* Nb2Mn3Al (10-10) [#194], film thickness 12.5 Å: SevenNet-0 (machine-learned potential) γ_surf 2.4 J m⁻²
* La3GaO6 (131) [#36]: r²SCAN γ_surf 1.1 J m⁻²
* SmGdCrNiSi4 (102) [#59]: r²SCAN γ_surf 1.6 J m⁻²
* Mg2CdHgSe4 [Cm], (010) surface, 10.7 Å film: PET-OMat-S (machine-learned potential) γ_surf 0.3 J m⁻²
* Hf2RuZn (110) [#123], film thickness 13.6 Å: r²SCAN γ_surf 1.9 J m⁻²
* Sr3SnS [Pnma], (100) surface: r2SCAN+rVV10 γ_surf 0.6 J m⁻²
* SrIrIn2 (100) [#63], terminated by SrIrIn2 over SrIrIn2: r²SCAN γ_surf 1.1 J m⁻²
* NaAu2Al2 (112) [#129]: r²SCAN γ_surf 0.8 J m⁻²